Pb₅Se₆Sn (P3̄m1, trigonal) by SevenNet-0 (machine-learned potential) => conventional cell volume (12 atoms) 356.6 Å³